First-principles data

Task: estimate the LAK result for Pt₃Pd₃Ge₂Si in Amm2, No. 38 (remark: doubtful: it includes the strain energy of another functional's geometry).
Answer: formation enthalpy -0.48 eV/atom

Q: What does r2SCAN give for MgIrP in Pnma, No. 62?
A: The formation enthalpy is -0.69 eV/atom.

Measurements on Li2ZrO3 (C2/c) find a formation enthalpy of -1760.2 kJ/mol (298.15 K).
Q: What does vdW-DF3-opt2 give for monoclinic lithium zirconate?
A: The formation enthalpy is -2.93 eV/atom.

Task: estimate the HSE06 result for lanthanum hafnate in C2/m, No. 12.
Answer: formation enthalpy -3.55 eV/atom

Q: What does r2SCAN give for PtAu₂ in P3̄m1, No. 164?
A: The formation enthalpy is 0.01 eV/atom.

As measured, Ga2O3 (C2/m) has a formation enthalpy of -1089.1 kJ/mol (β, monoclinic).
Task: estimate the LAK result for β-gallium oxide.
Answer: formation enthalpy -2.15 eV/atom

Task: estimate the MACE-MPA-0 (machine-learned potential) result for SrCdZn₂In in Imm2, No. 44.
Answer: formation enthalpy -0.24 eV/atom

Task: estimate the PBEsol result for Cd₇ZnS₇Se in R3m, No. 160.
Answer: formation enthalpy -0.63 eV/atom

Task: estimate the r2SCAN result for Sr₂NiRuZn₆ in R3̄m, No. 166.
Answer: formation enthalpy -0.23 eV/atom

Task: estimate the r²SCAN+rVV10 result for GaAlSb2 in P-4m2.
Answer: formation enthalpy -0.22 eV/atom

Q: What does r²SCAN+rVV10 give for Hg₃Cd₈CrTe₁₂ in P1, No. 1?
A: The formation enthalpy is -0.38 eV/atom.

Q: What does optB86b-vdW give for LiBiO₂ in Cc, No. 9?
A: The formation enthalpy is -1.58 eV/atom.

Q: What does r2SCAN give for NaLi₂LaCl₆ in R3, No. 146?
A: The formation enthalpy is -2.31 eV/atom.

Task: estimate the SCAN result for TaWMoRh in P4mm.
Answer: formation enthalpy -0.09 eV/atom

Q: What does r²SCAN+rVV10 give for CsHg2Br4 in P-1?
A: The formation enthalpy is -0.95 eV/atom.

Q: What does r²SCAN+rVV10 give for CsTiCl₅ in Imm2, No. 44?
A: The formation enthalpy is -2.01 eV/atom.

Q: What does MS1 give for BaFe₂C₂ in I4/mmm, No. 139?
A: The formation enthalpy is 0.14 eV/atom.

Q: What does r2SCAN give for Sn₃WO₆ in R3, No. 146?
A: The formation enthalpy is -1.69 eV/atom.

Task: estimate the r2SCAN result for Ba₂Pd₆GeAs in R3̄m, No. 166.
Answer: formation enthalpy -0.71 eV/atom

Task: estimate the r2SCAN result for Ca₂Au₃AlGe₄ in P4̄m2, No. 115.
Answer: formation enthalpy -0.47 eV/atom

Task: estimate the LAK result for LiAg₂NbS₄ in P4̄2m, No. 111.
Answer: formation enthalpy -0.88 eV/atom

When SiSe2 (phase not stated) is measured, the formation enthalpy is -177.6 kJ/mol (single crystal, 298.15 K, fluorine combustion calorimetry).
Q: What does rev-vdW-DF2 give for silicon diselenide in P2₁/c, No. 14?
A: The formation enthalpy is -0.39 eV/atom.

Q: What does r2SCAN give for NpOSe in P4/nmm?
A: The formation enthalpy is -2.74 eV/atom.

Q: What does r2SCAN give for ordered SrGa₀.₅Al₀.₅ in P2₁/m, No. 11?
A: The formation enthalpy is -0.35 eV/atom.